DFT results

Task: estimate the r2SCAN+rVV10 result for Tb3Cu4Sn4(011) surface (Immm).
Answer: surface energy σ 1.24 J m⁻²

Task: estimate the r²SCAN result for Na5WSbSe2S6 (Pm).
Answer: E_form -0.94 eV/atom